Compound	Symmetry	Case	Method	Remark	Result	measured
Al2AsSb	P3m1	neutral Sb vacancy (site 1 of 2), 32-atom cell, from the pure elements	rev-vdW-DF2	doubtful: it includes the strain energy of another functional's geometry	defect formation enthalpy ΔH_f 3.0 eV	-
bismuthinite (bismuth sulfide)	-	no spin	r²SCAN+rVV10	-	density 6.37 g cm⁻³; E_coh 3.30 eV/atom	Bi2S3 (Pnma): cohesive energy 2.89 eV per atom (heats of formation); Bi2S3 (orthorhombic, Pnma): density 6.78 g/cm³ (298 K)
B2 ThTe(111)/InSe(0001) [P63/mmc] stack	-	-	r²SCAN+rVV10	this method failed a lab check: work of separation	ideal work of separation 2.29 J m⁻²	-
Cs4AuICl2	I4/mmm	-	r²SCAN+rVV10	-	electron effective mass 1.10 m₀	-
PtP2O6	Pmna	at 600 K	r²SCAN	-	third- to second-order force ratio F_3/F_2 in percent at classical thermal displacements 18; four-phonon scattering as a percentage of all scattering of heat-carrying phonons 24; percentage of κ_lat carried by phonon coherences 4	-
a-ZrO2-La2O3-Al2O3-Nb2O5 (molar ratio 54:22.6:18.2:5.1)	-	-	r²SCAN+rVV10	a learned potential made the glass; this method failed its lab check; its conductivities tend to be low	harmonic (Allen-Feldman) thermal conductivity at 600 K 0.980 W/(m K)	-
Nd3Ag4Sn4	Immm	-	r²SCAN	-	ρλ along the worst axis 68.1 ×10⁻¹⁶ Ω m²	-
SnIn2Ag	P-3m1	-	r²SCAN	-	small-sphere absorption in water over the 400–700 nm range 9.7 μm²/μm³; small-sphere absorption in water over the 700–1350 nm range 1.9 μm²/μm³	-
Fe2Mo2Y	I4/mmm	-	r²SCAN	-	formation energy 0.3 eV/atom	-
CuBiBaTe3	Cmcm	on the lattice of BaYCuTe3	PBEsol	-	median photon energy hν for optical transitions 2.793 eV	-
Cu2ScCrO4	P-3m1	-	r²SCAN+U	-	percentage lattice strain Δa/a at 1% volume dilatation 0.44; percent change in lattice parameter c per 1% change in volume 0.12	-
hexagonal YB2(10-11)/hexagonal C(0001) stack	-	-	r²SCAN+rVV10	-	ideal work of separation 0.62 J m⁻²; minimum interfacial distance 1.79 angstrom; contact potential difference Φ(film) − Φ(substrate) -0.94 eV	-
Cu2Ga4O7	C2/m	(100) surface	r²SCAN+U+rVV10	-	surface energy per unit area 0.9 J m⁻²	-
Zn3IrSr4	Pmm2	-	r²SCAN	-	mean Sr Bader volume 23.5 Å^3; mean Ir Bader volume 39.5 Å^3; mean Zn Bader volume 34.2 Å^3	-
bismuth oxide	P63mc	compare: structure	PBEsol against the same structure relaxed again	-	PBEsol energy relative to the lower-energy structure in its trial report 39 meV/atom	-
AlGaZnO4	Imma	silicon-on-gallium substitution, in the growth that favours it most	r²SCAN with HSE06 band edges	-	defect formation energy at mid-gap -0.44 eV	-
Am2CePo3	Immm	-	r²SCAN+rVV10	-	formation energy -1.4 eV/atom	-
W7Ti	Im-3m	-	r²SCAN	-	titanium 3d occupation number per atom 2.9; occupied Ti 3d band center relative to the Fermi level -1.73 eV; tungsten 5d occupation number per atom 5.0; occupied W 5d band center relative to the Fermi level -2.71 eV	-
Bi4La8SbTe3(10-11)	R-3m	outermost layer half a plane of Bi2Te2, subsurface 4 La	r²SCAN+rVV10	-	average surface formation energy 1.25 J m⁻²; mean direction-averaged surface stress (tensile positive) 0.1 N/m	-
Bi4Sb2Se9	P-1	-	HSE06+D3	-	excess enthalpy over a mechanical mixture of R-3m Bi2Se3 and R-3m Sb2Se3 -3.783 meV/atom	-
AuBiCl6	P-1	-	r²SCAN+rVV10 shifted to the HSE06 gap	-	long-wavelength limit of the optical refractive index n_∞ 2.17; optical permittivity ε_opt 4.69; 589 nm refractive index 2.29; long-wavelength Δn 0.370; birefringence Δn at 589 nm 0.475; Abbe number 10	-
BaAg2CuF8	I-4	neutral Ag vacancy (4-fold site), 24-atom cell	r²SCAN	doubtful	mean density of states in a window of roughly ±0.4 eV centred on E_F 0.144 states/eV per atom; spin polarisation in the vicinity of the Fermi level -86.85 %	-
Bi2SeS2	Immm	-	HSE06+SOC	-	intrinsic conductivity normalised by the relaxation time τ at 300 K 0.00077 ×10¹⁸ per Ω m s; intrinsic conductivity normalised by the relaxation time τ at 600 K 0.12 ×10¹⁸ per Ω m s; intrinsic conductivity normalised by the relaxation time τ at 900 K 0.88 ×10¹⁸ per Ω m s	-
ZnPt9Y2	P4/mmm	-	r²SCAN	-	computed VBM–CBM gap 0.0 eV	-
Ti2IrB2	P4/mbm	-	optB86b-vdW	-	atomic volume 11 Å^3/atom	-
ordered W0.5Mo0.5O2	Cmmm	-	PBEsol+U	without LO-TO splitting	top zone-centre optical mode 729 1/cm	-
MnCaGe	P4/nmm	-	r²SCAN	-	electron effective mass in the ab plane 0.47 m₀; electron m* (∥ c) 1.5 m₀	-
WReS4	P-3m1	-	LDA	-	computed VBM–CBM gap 0.0 eV	-
Al3Ru4Si	R-3m	-	r²SCAN	-	T_lum (film thickness 10 nm) 60 %; bandwidth of hyperbolic dispersion 0.00 eV; avg. Im ε_inter for λ from 800 to 2500 nm 5.5	-
monoclinic aluminum niobate	-	+1.5% uniaxial strain along [010], other dimensions held	r²SCAN+D3(BJ)	doubtful	electron effective mass 1.35 m₀	-
InAg3Sr2	Cm	-	revTPSS	-	atomic volume 26 Å^3/atom	-
GaZn5Ca6	Cmmm	-	r²SCAN	-	Ca 3d partial density of states at the Fermi level per eV per Ca atom 0.58; Zn 3d partial density of states at the Fermi level per eV per Zn atom 0.006; Ga 4s partial density of states at the Fermi level per eV per Ga atom 0.034; Ga 4p partial density of states at the Fermi level per eV per Ga atom 0.80	-